DFT results

crystal	space group	system	functional	result
Li3Pd4Sb	I4/mmm	-	HSE06	computed band gap in the presence of spin-orbit coupling 0.00 eV
rhombohedral Cd1 Cl12 Cs4 Sb2	R3̄m	-	HSE06	computed band gap in the presence of spin-orbit coupling 3.20 eV
trigonal Au4 In3 Sb3	P3m1	-	HSE06	computed band gap in the presence of spin-orbit coupling 0.00 eV
orthorhombic Bi3 C2 La7	Cmmm	-	r²SCAN+rVV10	computed band gap in the presence of spin-orbit coupling 0.00 eV
AgAlTe₀.₇₅S₁.₂₅	I4̄2d	randomly substituted solid solution	HSE06	computed band gap in the presence of spin-orbit coupling 2.08 eV
orthorhombic Pd2 Ta1	Immm	-	r²SCAN	computed band gap in the presence of spin-orbit coupling 0.00 eV
Hf4C3S	P63/mmc	-	r²SCAN	computed band gap in the presence of spin-orbit coupling 0.00 eV
orthorhombic Al3 Sn1 Y4	Pmm2	-	r²SCAN	computed band gap in the presence of spin-orbit coupling 0.00 eV
monoclinic As1 Ba6 Bi2 S1	P2₁/c	-	r²SCAN+rVV10	computed band gap in the presence of spin-orbit coupling 0.00 eV
monoclinic K₅CmO₅	C2/m	-	r²SCAN	computed band gap in the presence of spin-orbit coupling 0.74 eV
tetragonal Ta4 V1 W5	P4/mmm	-	r²SCAN	computed band gap in the presence of spin-orbit coupling 0.00 eV
Ba4NbTaO9	P63/m	random alloy	HSE06	computed band gap in the presence of spin-orbit coupling 5.32 eV; computed band gap bowing parameter 0.25 eV
tetragonal In3 Pd12 Sb1	P4/mmm	-	r²SCAN	computed band gap in the presence of spin-orbit coupling 0.00 eV
Cd₀.₄₈₆Zn₀.₅₁₄Te	F4̄3m	randomly substituted solid solution	HSE06	computed band gap in the presence of spin-orbit coupling 1.62 eV; computed band gap bowing parameter 0.27 eV
orthorhombic Bi2 Ca1 O8 Te1	Cmmm	-	HSE06	computed band gap in the presence of spin-orbit coupling 0.00 eV
hexagonal As1 Hf6 Sb2	P6̄2m	-	r²SCAN	computed band gap in the presence of spin-orbit coupling 0.00 eV